Computed values

Q: What does PBEsol+DMFT give for tetragonal CoSn₂ (cobalt distannide) [I4/mcm, tetragonal] (under uniaxial strain of -1.2% in the [100] direction)?
A: The largest lasting moment of a d shell in the paramagnet is 0.177 μB, the largest instantaneous moment of a d shell is 1.388 μB and the mass enhancement of the quasiparticles is 1.351.

Q: What does PBEsol+DMFT give for a neutral lithium-on-ruthenium antisite in monoclinic LiSc₂RuO₆ [P2₁/c, monoclinic] (periodic cell with 40 atoms) (remark: not the ground state)?
A: The largest lasting moment of a d shell in the paramagnet is 1.544 μB and the largest instantaneous moment of a d shell is 2.145 μB.

Task: estimate the PBEsol+DMFT result for germanium substituting for gold in tetragonal CuAuO₂ [I4₁22, tetragonal] (on 1 of 8 sublattice sites).
Answer: largest lasting moment of a d shell in the paramagnet 0.876 μB and largest instantaneous moment of a d shell 0.953 μB

Task: estimate the PBEsol+DMFT result for trigonal Ba₃Ta₂CrO₉ [P3̄m1, trigonal] (under uniaxial strain of -2% in the [0001] direction).
Answer: largest lasting moment of a d shell in the paramagnet 2.772 μB and largest instantaneous moment of a d shell 2.933 μB